Simulation summary

DD-RSH-CAM run on MgZn₇Se₈ (space group F4̄3m), Hf at the Mg position (Hf_Mg) (remark: further charges may be stable) finished: zero-phonon line for hole capture in charge state +1 = 1.96 eV, Franck-Condon shift dFC for capture of a hole by a center of charge +1 = 0.26 eV, ⟨ħω⟩ (h⁺ capture, initial q = +1) = 29 meV, lower bound on the Huang–Rhys factor S for hole capture in charge state +1 = 8.7, classical activation energy for non-radiative capture of a hole by the defect with charge +1 = 2.85 eV, free-to-bound emission peak (radiative hole capture, initial q = +1) = 1.71 eV
r²SCAN with HSE06 band edges run on HgRh2Se4 (space group Fd-3m), interstitial Hg finished: zero-phonon line for hole capture in charge state 0 = 0.58 eV, Franck-Condon shift dFC for capture of a hole by a center of charge 0 = 0.06 eV, free-to-bound emission peak (radiative hole capture, initial q = 0) = 0.52 eV, emission FWHM at 300 K for hole capture in charge state 0 = 0.13 eV
r²SCAN with HSE06 band edges run on matlockite-type SrClF (space group P4/nmm), O at the F position (O_F) finished: ZPL position for electron capture by a center of charge 0 = 4.82 eV, lattice reorganization energy λ (e⁻ capture, initial q = 0) = 1.46 eV, mean energy of the phonons coupled to electron capture by a center of charge 0 = 26 meV, lower limit on the Huang–Rhys factor for electron capture by a center of charge 0 = 56.3, classical barrier height Eb for radiationless electron capture at defect charge 0 = 1.92 eV, vertical emission energy for radiative electron capture by the 0 state = 3.35 eV
r²SCAN+rVV10 with HSE06 band edges run on SrCaSe₂ (space group P4/nmm), Mn at the Ca position (Mn_Ca) finished: ZPL position for electron capture by a center of charge +1 = 2.69 eV
DFT-HSE06 run on Zn₄TeSe₃ (space group P4̄3m), Te antisite on the Zn site (Te_Zn) finished: ZPL position for electron capture by a center of charge +1 = 1.42 eV, lattice reorganization energy λ (e⁻ capture, initial q = +1) = 0.49 eV, mean energy of the phonons coupled to electron capture by a center of charge +1 = 19 meV, lower limit on the Huang–Rhys factor for electron capture by a center of charge +1 = 26.1, classical barrier height Eb for radiationless electron capture at defect charge +1 = 0.43 eV, vertical emission energy for radiative electron capture by the +1 state = 0.92 eV
r²SCAN with HSE06 band edges run on Er₂HfS₅ (space group Pnma), Zr at the Er position (Zr_Er) (remark: further charges may be stable) finished: zero-phonon line for hole capture in charge state 0 = 1.61 eV, Franck-Condon shift dFC for capture of a hole by a center of charge 0 = 0.23 eV, ⟨ħω⟩ (h⁺ capture, initial q = 0) = 29 meV, lower bound on the Huang–Rhys factor S for hole capture in charge state 0 = 7.7, classical activation energy for non-radiative capture of a hole by the defect with charge 0 = 2.08 eV, free-to-bound emission peak (radiative hole capture, initial q = 0) = 1.38 eV
r²SCAN with HSE06 band edges run on Sr₂ZnPdO₅ (space group Cmc2₁), N at the O position (N_O), at (0, 0.27, 0.03), Wyckoff 4a finished: zero-phonon line for hole capture in charge state -1 = 1.71 eV, Franck-Condon shift dFC for capture of a hole by a center of charge -1 = 0.44 eV, ⟨ħω⟩ (h⁺ capture, initial q = -1) = 48 meV, lower bound on the Huang–Rhys factor S for hole capture in charge state -1 = 9.1, classical activation energy for non-radiative capture of a hole by the defect with charge -1 = 0.93 eV, free-to-bound emission peak (radiative hole capture, initial q = -1) = 1.27 eV
r²SCAN+rVV10 with HSE06 band edges run on AgCd₂AlTe₄ (space group I4̄2m), F at the Te position (F_Te) finished: ZPL position for electron capture by a center of charge 0 = 1.31 eV, lattice reorganization energy λ (e⁻ capture, initial q = 0) = 0.73 eV, mean energy of the phonons coupled to electron capture by a center of charge 0 = 13 meV, classical barrier height Eb for radiationless electron capture at defect charge 0 = 0.12 eV, vertical emission energy for radiative electron capture by the 0 state = 0.58 eV, FWHM at 300 K of the luminescence from electron capture by a centre of charge 0 = 0.46 eV
r²SCAN with HSE06 band edges run on BaMgO₂ (space group Cmcm), Li at the Mg position (Li_Mg) (remark: further charges may be stable) finished: ZPL position for electron capture by a center of charge 0 = 3.59 eV, lattice reorganization energy λ (e⁻ capture, initial q = 0) = 0.86 eV, mean energy of the phonons coupled to electron capture by a center of charge 0 = 46 meV, lower limit on the Huang–Rhys factor for electron capture by a center of charge 0 = 18.8, classical barrier height Eb for radiationless electron capture at defect charge 0 = 2.15 eV, vertical emission energy for radiative electron capture by the 0 state = 2.73 eV
r²SCAN with HSE06 band edges run on CaGeO₃ (space group P1̄), vanadium at the Ge position, Wyck. 2i, x/a = 0.28, y/b = 0.77, z/c = 0.5 finished: zero-phonon line for hole capture in charge state 0 = 3.33 eV, Franck-Condon shift dFC for capture of a hole by a center of charge 0 = 1.24 eV, ⟨ħω⟩ (h⁺ capture, initial q = 0) = 77 meV, lower bound on the Huang–Rhys factor S for hole capture in charge state 0 = 16.2, classical activation energy for non-radiative capture of a hole by the defect with charge 0 = 0.88 eV, free-to-bound emission peak (radiative hole capture, initial q = 0) = 2.09 eV
r²SCAN+rVV10 with HSE06 band edges run on α-ZrI₂, Te at the I position (Te_I), 2e site (0.95, 0.25, 0.65) finished: zero-phonon line for hole capture in charge state -1 = 0.48 eV, Franck-Condon shift dFC for capture of a hole by a center of charge -1 = 0.10 eV, ⟨ħω⟩ (h⁺ capture, initial q = -1) = 16 meV, lower bound on the Huang–Rhys factor S for hole capture in charge state -1 = 6.3, classical activation energy for non-radiative capture of a hole by the defect with charge -1 = 0.37 eV, free-to-bound emission peak (radiative hole capture, initial q = -1) = 0.38 eV
r²SCAN with HSE06 band edges run on garnet-type Ca₃In₂Si₃O₁₂, In antisite on the Ca site (In_Ca) finished: zero-phonon line for hole capture in charge state 0 = 4.38 eV, ⟨ħω⟩ (h⁺ capture, initial q = 0) = 58 meV, free-to-bound emission peak (radiative hole capture, initial q = 0) = 3.23 eV
r²SCAN with HSE06 band edges run on ThOSe (space group P4/nmm), O self-interstitial (Oᵢ) (remark: further charges may be stable) finished: zero-phonon line for hole capture in charge state -2 = 1.24 eV, Franck-Condon shift dFC for capture of a hole by a center of charge -2 = 0.47 eV, ⟨ħω⟩ (h⁺ capture, initial q = -2) = 29 meV, lower bound on the Huang–Rhys factor S for hole capture in charge state -2 = 16.0, classical activation energy for non-radiative capture of a hole by the defect with charge -2 = 0.31 eV, free-to-bound emission peak (radiative hole capture, initial q = -2) = 0.76 eV
r²SCAN with HSE06 band edges run on hexagonal Ga2S3 (space group P61), P on S's site, site 6a at 0.0 0.35 0.87 finished: ZPL position for electron capture by a center of charge 0 = 2.08 eV, lattice reorganization energy λ (e⁻ capture, initial q = 0) = 0.55 eV, mean energy of the phonons coupled to electron capture by a center of charge 0 = 28 meV, lower limit on the Huang–Rhys factor for electron capture by a center of charge 0 = 19.8, classical barrier height Eb for radiationless electron capture at defect charge 0 = 1.05 eV, vertical emission energy for radiative electron capture by the 0 state = 1.53 eV
r²SCAN with HSE06 band edges run on zircon LuVO₄, O self-interstitial (Oᵢ) finished: zero-phonon line for hole capture in charge state -2 = 3.06 eV, Franck-Condon shift dFC for capture of a hole by a center of charge -2 = 1.27 eV, ⟨ħω⟩ (h⁺ capture, initial q = -2) = 46 meV, lower bound on the Huang–Rhys factor S for hole capture in charge state -2 = 27.7, classical activation energy for non-radiative capture of a hole by the defect with charge -2 = 0.63 eV, free-to-bound emission peak (radiative hole capture, initial q = -2) = 1.79 eV
r²SCAN with HSE06 band edges run on CuGa₂AsS₂ (space group I4̄m2), Co at the Cu position (Co_Cu) (remark: further charges may be stable) finished: zero-phonon line for hole capture in charge state 0 = 0.85 eV, Franck-Condon shift dFC for capture of a hole by a center of charge 0 = 0.20 eV, ⟨ħω⟩ (h⁺ capture, initial q = 0) = 23 meV, lower bound on the Huang–Rhys factor S for hole capture in charge state 0 = 9.0, classical activation energy for non-radiative capture of a hole by the defect with charge 0 = 0.51 eV, free-to-bound emission peak (radiative hole capture, initial q = 0) = 0.65 eV
r²SCAN with HSE06 band edges run on Be₂TeS (space group I4̄2d), vanadium at the Be position (remark: further charges may be stable) finished: ZPL position for electron capture by a center of charge +1 = 1.85 eV, lattice reorganization energy λ (e⁻ capture, initial q = +1) = 0.29 eV, mean energy of the phonons coupled to electron capture by a center of charge +1 = 40 meV, lower limit on the Huang–Rhys factor for electron capture by a center of charge +1 = 7.3, classical barrier height Eb for radiationless electron capture at defect charge +1 = 2.13 eV, vertical emission energy for radiative electron capture by the +1 state = 1.57 eV
r²SCAN with HSE06 band edges run on Zn₄Se₃S (space group P4̄3m), S self-interstitial (Sᵢ) finished: ZPL position for electron capture by a center of charge +1 = 1.93 eV, mean energy of the phonons coupled to electron capture by a center of charge +1 = 37 meV
r²SCAN with HSE06 band edges run on Mg₂CdS₃ (space group Fdd2), Cd antisite on the S site (Cd_S), 16b position, fractional coordinates 0.0, 0.25, 0.37 (remark: further charges may be stable) finished: zero-phonon line for hole capture in charge state +1 = 2.30 eV, Franck-Condon shift dFC for capture of a hole by a center of charge +1 = 0.75 eV, ⟨ħω⟩ (h⁺ capture, initial q = +1) = 25 meV, lower bound on the Huang–Rhys factor S for hole capture in charge state +1 = 30.6, classical activation energy for non-radiative capture of a hole by the defect with charge +1 = 0.81 eV, free-to-bound emission peak (radiative hole capture, initial q = +1) = 1.55 eV
r²SCAN with HSE06 band edges run on SrGaTaO₅ (space group C2/c), Ga antisite on the Ta site (Ga_Ta) finished: ZPL position for electron capture by a center of charge -1 = 3.41 eV, lattice reorganization energy λ (e⁻ capture, initial q = -1) = 1.30 eV, mean energy of the phonons coupled to electron capture by a center of charge -1 = 53 meV, lower limit on the Huang–Rhys factor for electron capture by a center of charge -1 = 24.4, classical barrier height Eb for radiationless electron capture at defect charge -1 = 0.85 eV, vertical emission energy for radiative electron capture by the -1 state = 2.11 eV
r²SCAN with HSE06 band edges run on Ba₃Zr₂O₇ (space group I4/mmm), N at the O position (N_O), 8g site at (0, 0.5, 0.1) finished: ZPL position for electron capture by a center of charge 0 = 2.73 eV, lattice reorganization energy λ (e⁻ capture, initial q = 0) = 1.09 eV, mean energy of the phonons coupled to electron capture by a center of charge 0 = 52 meV, lower limit on the Huang–Rhys factor for electron capture by a center of charge 0 = 21.0, classical barrier height Eb for radiationless electron capture at defect charge 0 = 0.61 eV, vertical emission energy for radiative electron capture by the 0 state = 1.64 eV
r²SCAN with HSE06 band edges run on 3C-SiC (space group F4̄3m), Re at the Si position (Re_Si) finished: ZPL position for electron capture by a center of charge +2 = 1.75 eV, lattice reorganization energy λ (e⁻ capture, initial q = +2) = 0.32 eV, mean energy of the phonons coupled to electron capture by a center of charge +2 = 96 meV, lower limit on the Huang–Rhys factor for electron capture by a center of charge +2 = 3.3, classical barrier height Eb for radiationless electron capture at defect charge +2 = 1.63 eV, vertical emission energy for radiative electron capture by the +2 state = 1.43 eV
r²SCAN with HSE06 band edges run on SrMgP₃O₂N₅ (space group P2₁/c), missing Mg atom (v_Mg) (remark: further charges may be stable) finished: ZPL position for electron capture by a center of charge -1 = 4.06 eV, lattice reorganization energy λ (e⁻ capture, initial q = -1) = 0.88 eV, mean energy of the phonons coupled to electron capture by a center of charge -1 = 98 meV, lower limit on the Huang–Rhys factor for electron capture by a center of charge -1 = 8.9, classical barrier height Eb for radiationless electron capture at defect charge -1 = 2.90 eV, vertical emission energy for radiative electron capture by the -1 state = 3.19 eV
r²SCAN with HSE06 band edges run on Sr₃WO₆ (space group R3̄), Sr self-interstitial (Srᵢ) (remark: further charges may be stable) finished: zero-phonon line for hole capture in charge state +1 = 3.42 eV, Franck-Condon shift dFC for capture of a hole by a center of charge +1 = 1.03 eV, ⟨ħω⟩ (h⁺ capture, initial q = +1) = 76 meV, lower bound on the Huang–Rhys factor S for hole capture in charge state +1 = 13.7, classical activation energy for non-radiative capture of a hole by the defect with charge +1 = 1.37 eV, free-to-bound emission peak (radiative hole capture, initial q = +1) = 2.38 eV
r²SCAN+rVV10 with HSE06 band edges run on wurtzite MgTe (space group P63mc), interstitial Mg finished: zero-phonon line for hole capture in charge state +1 = 2.08 eV, Franck-Condon shift dFC for capture of a hole by a center of charge +1 = 0.43 eV, free-to-bound emission peak (radiative hole capture, initial q = +1) = 1.65 eV, emission FWHM at 300 K for hole capture in charge state +1 = 0.36 eV
r²SCAN with HSE06 band edges run on calcio-olivine (Ca₂SiO₄), F at the O position (F_O), 4c site (0.04, 0.25, 0.7) finished: zero-phonon line for hole capture in charge state -1 = 4.31 eV, Franck-Condon shift dFC for capture of a hole by a center of charge -1 = 1.62 eV, ⟨ħω⟩ (h⁺ capture, initial q = -1) = 66 meV, classical activation energy for non-radiative capture of a hole by the defect with charge -1 = 1.12 eV, free-to-bound emission peak (radiative hole capture, initial q = -1) = 2.69 eV, emission FWHM at 300 K for hole capture in charge state -1 = 0.83 eV
r²SCAN+rVV10 with HSE06 band edges run on RbI₃ (space group Pnma), missing I atom (v_I), 4c site (0.34, 0.25, 0.35) (remark: From another starting structure this defect rearranged the whole cell, so a lower form exists, its energies are upper limits, and its levels may be wrong) finished: ZPL position for electron capture by a center of charge 0 = 1.30 eV, lattice reorganization energy λ (e⁻ capture, initial q = 0) = 0.89 eV, mean energy of the phonons coupled to electron capture by a center of charge 0 = 9 meV, lower limit on the Huang–Rhys factor for electron capture by a center of charge 0 = 98.4, classical barrier height Eb for radiationless electron capture at defect charge 0 = 0.05 eV
r²SCAN+rVV10 with HSE06 band edges run on Mg₂CdTe₃ (space group Cc), missing Te atom (v_Te), at (0.37, 0.09, 0.12), Wyckoff 4a (remark: further charges may be stable) finished: zero-phonon line for hole capture in charge state +1 = 1.63 eV, Franck-Condon shift dFC for capture of a hole by a center of charge +1 = 1.25 eV, ⟨ħω⟩ (h⁺ capture, initial q = +1) = 9 meV, lower bound on the Huang–Rhys factor S for hole capture in charge state +1 = 131.8, classical activation energy for non-radiative capture of a hole by the defect with charge +1 = 0.03 eV
DFT-HSE06 run on h-BN, W at the B position (W_B) finished: zero-phonon line for hole capture in charge state 0 = 3.02 eV, Franck-Condon shift dFC for capture of a hole by a center of charge 0 = 0.78 eV, ⟨ħω⟩ (h⁺ capture, initial q = 0) = 97 meV, lower bound on the Huang–Rhys factor S for hole capture in charge state 0 = 8.0, classical activation energy for non-radiative capture of a hole by the defect with charge 0 = 1.62 eV, free-to-bound emission peak (radiative hole capture, initial q = 0) = 2.25 eV
r²SCAN+rVV10 with HSE06 band edges run on Cs₃Tb₂DyS₆ (space group C2/m), missing S atom (v_S), Wyck. 4i, x/a = 0.23, y/b = 0, z/c = 0.68 (remark: further charges may be stable) finished: zero-phonon line for hole capture in charge state +1 = 1.89 eV, Franck-Condon shift dFC for capture of a hole by a center of charge +1 = 0.68 eV, ⟨ħω⟩ (h⁺ capture, initial q = +1) = 21 meV, lower bound on the Huang–Rhys factor S for hole capture in charge state +1 = 33.1, classical activation energy for non-radiative capture of a hole by the defect with charge +1 = 0.54 eV, free-to-bound emission peak (radiative hole capture, initial q = +1) = 1.21 eV
r²SCAN with HSE06 band edges run on Sr₂CuGaO₃S (space group P4/nmm), F at the S position (F_S) (remark: further charges may be stable) finished: zero-phonon line for hole capture in charge state -1 = 1.06 eV, Franck-Condon shift dFC for capture of a hole by a center of charge -1 = 0.53 eV, classical activation energy for non-radiative capture of a hole by the defect with charge -1 = 0.13 eV, free-to-bound emission peak (radiative hole capture, initial q = -1) = 0.53 eV
r²SCAN with HSE06 band edges run on Nb₂O₂(SO₄)₃ (space group Pna2₁), C at the O position (C_O), at (0.21, 0.47, 0.04), Wyckoff 4a finished: ZPL position for electron capture by a center of charge +2 = 2.80 eV